Computed values

Gd2Pt4Si3Zn (No. 115) by r²SCAN => theoretical bandgap energy 0.00 eV
IrSiTa (No. 216), -1.5% biaxial strain in the (001) plane by evGW0@r2SCAN => theoretical bandgap energy 1.06 eV